Simulation summary

compound  space group  method  volume [Å³/atom]
Ti3Sn  Pm-3n, cubic  HSE06 hybrid DFT  17.7